DFT results

We ran r2SCAN+rVV10 on a-Si0.95P0.05O2.02 (remark: a learned potential made the glass; this method failed its lab check; its conductivities tend to be low) and found that its thermal conductivity (Allen-Feldman, 100 K) is 0.444 W/(m·K), its thermal conductivity (Allen-Feldman, 150 K) is 0.619 W/(m·K), its thermal conductivity (Allen-Feldman, 200 K) is 0.741 W/(m·K), its thermal conductivity (Allen-Feldman, 250 K) is 0.830 W/(m·K), its thermal conductivity (Allen-Feldman, 400 K) is 0.991 W/(m·K) and its thermal conductivity (Allen-Feldman, 500 K) is 1.05 W/(m·K).

We ran r2SCAN+rVV10 on TlSe-type TlInS2 [I4/mcm] and found that its bulk modulus K is 35 GPa.

When Li2NbNi5Sb2 [I4/mmm, #139] is calculated with r2SCAN, the volume per atom is 14.9 Å³ per atom.

We ran r2SCAN on open-framework elemental silicon (Si24) ([001] axis strained uniaxially by +1.6%) and found that its effective mass of electrons is 0.29 m_e. In experiments on unstrained Si (phase not stated), the electron mass is 0.19 m_e (lowest value of the anisotropic mass).

We ran r2SCAN on Ta2Nb3C4 [C2/m] (remark: metallic, and in good metals electrons carry most of the heat) and found that its Pugh's ratio B/G is 1.55, its speed of sound (longitudinal) is 6.86 km/s, its transverse elastic wave velocity vt is 4.04 km/s, its average acoustic velocity is 4.47 km/s, its Debye temperature θD is 578 K and its κ_min is 1.6 W/(m·K).

When Ga on Sr's site in Sr2GaSiP [P21/m] (site 2e at 0.18 0.25 0.4, in the growth that favours it most) is calculated with r2SCAN+rVV10 with HSE06 band edges, the energy of formation for net charge +1 with the electron chemical potential at the VBM is 1.94 eV, the energy of formation for net charge 0 with the electron chemical potential at the VBM is 2.36 eV and the energy of formation for net charge -1 with the electron chemical potential at the VBM is 2.81 eV.

When SrCrGe [P4/nmm, #129] is calculated with SevenNet-0 (machine-learned potential) (remark: not the ground state), the modulus of rigidity (Hill average) is 11.97 GPa, the E_VRH is 28.60 GPa, the elastic stiffness coefficient c11 is 68.90 GPa, the elastic stiffness coefficient c12 is 12.94 GPa, the elastic stiffness coefficient c13 is 13.94 GPa and the elastic stiffness coefficient c33 is 7.81 GPa.

When Ni11As8 [P41212, #92] is calculated with r2SCAN, the plasma frequency ωp is 1.85 eV, the RMS Fermi velocity is 1.88 ×10⁵ m/s, the figure of merit ρ0λ is 29.4 ×10⁻¹⁶ Ω m², the min. plasma freq. is 1.06 eV, the maximum Drude plasma frequency is 2.14 eV and the ρ × λ (best axis) is 22.8 ×10⁻¹⁶ Ω m².

When AuTi2S4 [Fd-3m] is calculated with r2SCAN, the L* value is 67, the CIELAB red-green coordinate a* is 2, the b* coordinate in CIELAB colour space is -4 and the chroma (C*ab) is 4.

We ran r2SCAN+U on LiCrAmF6 [P21/c, #14] and found that its electron m* at 12° relative to the a axis is 5.2 m_e, its electron effective mass me* along the b direction is 17 m_e and its electron effective mass in a direction tilted 12 degrees from the perpendicular to the ab plane is 27 m_e.

When 3R-tungsten disulphide [R3m, #160] is calculated with r2SCAN and r2SCAN+rVV10 (remark: signs depend on the cell's orientation), the ionic Pockels coefficient r33 is 0.05 pm/V, the ionic Pockels coefficient r22 is 0.05 pm/V, the ionic Pockels coefficient r51 is 0.00 pm/V and the ionic Pockels coefficient r13 is 0.00 pm/V.

We ran HSE06 on NHS2O4Cl2 [P21/c, #14] and found that its computed Eg^dir is 6.03 eV and its computed Eg (with SOC) is 5.95 eV.

When CaZn2Ti2O7 [Imm2, #44] is calculated with r2SCAN, the slope of Eg versus pressure is 6.2 meV/GPa, the computed band gap volume deformation potential is -0.70 eV, the computed direct band gap deformation potential ∂Eg,dir/∂ln V is 0.39 eV and the bulk modulus under hydrostatic loading is 114 GPa.

When a sulfur self-interstitial in ordered Hg0.5Cd0.5S [Pmn21, #31] is calculated with HSE06, the E(+2/+3) - E_VBM is 0.22 eV, the E_CBM - E(+2/+3) is 1.02 eV, the E(+1/+2) - E_VBM is 0.27 eV, the E_CBM - E(+1/+2) is 0.97 eV, the E(0/+1) - E_VBM is 0.58 eV and the E_CBM - E(0/+1) is 0.66 eV.

When HoTl(100) on a palladium(100) substrate is calculated with r2SCAN+rVV10, the work of separation (WoS) is 4.75 J/m^2, the smallest cross-interface atomic separation is 2.41 Å and the work function of HoTl minus that of Pd is -1.64 eV.

When Fe5BeB2 [I4/mcm] is calculated with r2SCAN, the ΔHf is -0.23 eV atom⁻¹.